Calculated properties

Ta2CrRuN2 (P4mm) | PBEsol | cell volume V: 67.73 Å³ | number of formula units Z: 1
cubic Laves phase yttrium dialuminide | PBE | cell volume V (24 atoms): 488.2 Å³
NiAuAgIn (I-4m2) | AM05 | cell volume V: 127.2 Å³ | number of atoms in the cell: 8
CrMnAs2 (P-3m1) | PBE | cell volume V (4 atoms): 64.27 Å³
AgAuAl (Amm2) | r2SCAN | cell volume V: 392.3 Å³ | number of atoms in the cell: 24
MgVO3 (Cmcm) | r2SCAN | cell volume V: 277.3 Å³ | number of atoms in the cell: 20
In2GaAl2N5 (Cm) | PBEsol | cell volume V: 248.9 Å³ | number of atoms in the cell: 20
Ti2InS (R3m) | PBEsol | cell volume V (hexagonal axes, Z = 3): 206.6 Å³